Computed values

Rb2ZnBr4 (Pnma) | r²SCAN+rVV10 | gap slope with pressure 34.8 meV/GPa | calculated gap slope with log volume -0.50 eV | calculated least direct gap slope with log volume -0.50 eV | hydrostatic bulk modulus 14.4 GPa
DyPS4 (I41/acd, #142) | r2SCAN (remark: 4f levels left out) | gap slope with pressure 28.1 meV/GPa | calculated gap slope with log volume -1.27 eV | calculated least direct gap slope with log volume -1.41 eV | hydrostatic bulk modulus 45.2 GPa
magnesium tin telluride (MgSnTe2) (P3m1, #156) | r²SCAN+rVV10 | gap slope with pressure -26.3 meV/GPa | calculated gap slope with log volume 0.94 eV | calculated least direct gap slope with log volume 1.48 eV | hydrostatic bulk modulus 35.7 GPa
Ca2TiO9P2 (Cc, #9) | r2SCAN | gap slope with pressure -15.1 meV/GPa | calculated gap slope with log volume 1.54 eV | calculated least direct gap slope with log volume 1.54 eV | hydrostatic bulk modulus 102 GPa
Rb2HPO4·2H2O (P21/c, #14) | r2SCAN | gap slope with pressure 196 meV/GPa | calculated gap slope with log volume -5.44 eV | calculated least direct gap slope with log volume -5.72 eV | hydrostatic bulk modulus 27.7 GPa
Ga4HgSb4Te (R3m, #160) | r²SCAN+rVV10 | gap slope with pressure 120 meV/GPa | calculated gap slope with log volume -6.36 eV | calculated least direct gap slope with log volume -6.36 eV | hydrostatic bulk modulus 52.9 GPa
iron hafnium fluoride (Fe2HfF8) (I-42m, #121) | r²SCAN+U | gap slope with pressure -2.6 meV/GPa | calculated gap slope with log volume 0.32 eV | calculated least direct gap slope with log volume 0.32 eV | log moment slope with log volume 0.03 | hydrostatic bulk modulus 121 GPa
manganese niobium molybdenum oxide (MnNbMoO6) (P42nm, #102) | r²SCAN+U | gap slope with pressure -37.8 meV/GPa | calculated gap slope with log volume 6.83 eV | calculated least direct gap slope with log volume 6.60 eV | log moment slope with log volume 0.16 | hydrostatic bulk modulus 181 GPa
lithium tantalate (P213, #198) | r2SCAN | gap slope with pressure 18.5 meV/GPa | calculated gap slope with log volume -2.38 eV | calculated least direct gap slope with log volume -2.18 eV | hydrostatic bulk modulus 129 GPa; vs observed: LiTaO3 (R3c): bulk modulus 125.9 GPa (single crystal, 298 K, constant E, Reuss value from measured single-crystal elastic constants)
sodium osmium oxide (Na6OsO6) (R-3, #148) | r2SCAN | gap slope with pressure -12.4 meV/GPa | calculated gap slope with log volume 0.57 eV | calculated least direct gap slope with log volume 0.59 eV | log moment slope with log volume 0.08 | hydrostatic bulk modulus 45.7 GPa
ZnVF5 (C2/c) | r²SCAN+U | gap slope with pressure -6.6 meV/GPa | calculated gap slope with log volume 0.59 eV | calculated least direct gap slope with log volume 0.50 eV | log moment slope with log volume 0.08 | hydrostatic bulk modulus 89.0 GPa
alpha-terbium(III) sulfide | r2SCAN (remark: 4f levels left out) | gap slope with pressure -26.8 meV/GPa | calculated gap slope with log volume 2.31 eV | calculated least direct gap slope with log volume 2.53 eV | hydrostatic bulk modulus 86.0 GPa